DFT results

At the r2SCAN+rVV10 level, CuPtS4 [C2/c] shows an absolute local spin moment on Cu including SOC of 0.18 μ_B.

According to r2SCAN, BaGeSb [P-6m2] (on the lattice of BaGeAs) has a mean density of states in a window of roughly ±0.2 eV centred on E_F of 0.447 states/eV per atom, a Drude ħω_p (rms average over x, y and z) of 5.033 eV, a free-carrier plasma energy in the ab plane of 5.687 eV, an ω_p ∥ c of 3.364 eV, a direction-averaged ρλ of 17.22 10⁻¹⁶ Ω m² and a (ρλ)_ab of 14.02 10⁻¹⁶ Ω m².

At the r2SCAN level, AgBiTeO6 [P-31c] shows an elastic constant C11 of 194 GPa, an elastic constant C12 of 128 GPa, an elastic constant C13 of 44.4 GPa, an elastic constant C33 of 62.5 GPa, an elastic constant C44 of 7.6 GPa and an elastic constant C15 of -1.3 GPa.

At the r2SCAN shifted to the HSE06 gap level, Th2H2Se3 [Immm] shows a long-wavelength limit of the optical refractive index n_∞ of 2.84, an ε_inf of 8.07, a RI at 589 nm of 3.13, a double refraction at long wavelengths of 0.076, a birefringence (λ = 589 nm) of 0.168 and a lowest photon energy with direct absorption coefficient α_dir ≥ 1 μm⁻¹ of 2.17 eV.

At the r2SCAN+U+rVV10 level, Ca2NiO3Br [P4/nmm] shows a density of states at the Fermi level of 0.15 per eV per atom.

At the r2SCAN shifted to the HSE06 gap level, HfOSe [P213] shows a long-wavelength limit of the optical refractive index n_∞ of 2.66, an ε_inf of 7.10, a RI at 589 nm of 2.80, an Abbe number V_d of 17, a lowest photon energy with direct absorption coefficient α_dir ≥ 1 μm⁻¹ of 4.16 eV and a calculated energy difference ΔE (absorption onset minus band gap) of 0.75 eV.

At the r2SCAN+SOC level, BaSrZrTaO6 [P4/nmm] shows a calculated VBM–CBM gap of 0.00 eV.

According to r2SCAN+U, TlV2(P2O7)2 [P-1] has a total spin magnetization with SOC of 3.00 μB per formula unit.

At the r2SCAN level, Re3N [P-6m2] shows a wavelength at the reflectance minimum of 490 nm and a reflectance at the local minimum of the reflection spectrum of 48 %.

At the r2SCAN level, Ag4BrF3 [Cmmm] shows a principal component of the electric field gradient at the bromine site of -6.64 ×10²¹ V/m², a Br-site field-gradient asymmetry parameter of 0.26, an unsigned quadrupole coupling constant (QCC) of Br of 49.6 MHz and a max. NQR freq. (Br) of 25.1 MHz.

At the r2SCAN level, Hf2CrPd [P4/mmm] (remark: metallic, and in good metals electrons carry most of the heat) shows a K/G of 2.60, a longitudinal sound velocity of 4.03 km/s, a shear-wave speed c_s of 2.03 km/s, a mean acoustic wave velocity of 2.27 km/s, a Debye characteristic temperature of 262 K and a κ_min of 0.67 W m⁻¹ K⁻¹.

At the RPBE level, the (100) surface of Hf4N [Pm-3m] shows a RPBE ΔE_ads(*H) of -0.733 eV.

At the r2SCAN level, Ca2Ge3O8 [C2/m] (at 600 kelvin) shows a force from third-order IFCs as % of that from second-order IFCs at classical thermal displacements of 18, a percent of heat-carrying phonon scattering due to four-phonon processes of 11 and a wave-like tunneling share of κ_L in percent of 19.

At the TASK level, Ba2LaRuO6 [R-3] (under uniaxial strain of +1.6% in the [1-100] direction) shows a magnetic moment of 0.30 μ_B/atom.

According to r2SCAN, TiNi5Ga2 [I4/mmm] has a CIELAB lightness of 83, a CIELAB a* of 3, a CIELAB b* of 1 and a CIELAB chroma of 3.

According to GFN1-xTB (tight binding), Ti2CN [P-3m1] (P-3m1 order with 33% unlike pairs) has a mean atomic volume of 9.6 A^3/atom.

According to a calculation of effective masses (r2SCAN on HSE06's structure, without spin-orbit coupling), Zr3SnO8 [P1] has an energy separation between the CBM and the opposite-spin conduction band edge of 0.00 eV, a vertical energy gap from the conduction band edge to the next band up of 0.81 eV, a minimum VB1–VB2 splitting over states near the VBM of 0.04 eV, a hole effective mass in the lightest direction of 1.60 mₑ, a highest hole effective mass in any crystal direction of 19.19 mₑ and an energy separation between the VBM and the opposite-spin valence band edge of 0.00 eV.

At the r2SCAN+rVV10 level, LaPdSb3 [Pbcm] shows a calculated band gap with SOC of 0.00 eV.

According to r2SCAN with HSE06 band edges, In substituting for Sn in BaSn2O3 [C2/c] has a (-/0) thermodynamic transition level above the valence band edge of 0.63 eV and a (-/0) thermodynamic transition level below the conduction band edge of 1.10 eV.

At the r2SCAN+rVV10 level, CsGdCdTe3 [Cmcm] shows a ΔE_hull of 0.0 meV/atom, a cohesive energy E_c of 3.61 eV atom⁻¹, a crystal density of 5.83 g/cm³ and a formation energy E_f calculated with spin–orbit coupling (SOC) of -1.289 eV atom⁻¹. Measurements on it find a density of 5.829 g/cm³ (orthorhombic, calculated from X-ray cell).

According to r2SCAN+rVV10, C2H8N2O3Pt [P212121] has a closest N–H contact distance of 1.02 Å, a closest H–C contact distance of 1.10 Å, a closest C–O contact distance of 1.24 Å and a closest Pt–O contact distance of 2.02 Å.

According to r2SCAN, Ba8IrPd3 [C222] has a number of electrons in occupied 5p states per Ba atom of 6.0, a DOS-weighted average of E − E_F over occupied Ba 5p states of -14.06 eV, a number of electrons in occupied 5d states per Ir atom of 8.9, a DOS-weighted average of E − E_F over occupied Ir 5d states of -1.76 eV, a number of electrons in occupied 4d states per Pd atom of 9.7 and a DOS-weighted average of E − E_F over occupied Pd 4d states of -2.70 eV.

According to r2SCAN, cadmium metagermanate ilmenite has an ε_inf of 4.20, an ε_ionic of 8.31, a n of 2.05, a refractive index anisotropy (Δn) of 0.009, a normal-incidence reflectance below the band gap of 0.118 and an electronic polarizability of 6.98 Å³ per formula unit.

At the HSE06 level, the (110) surface of NiCoCr4S8 [F-43m] (terminated by 2 S over 2 Cr, from the bulk band edges) shows a surface electron affinity (EA) of 4.97 eV.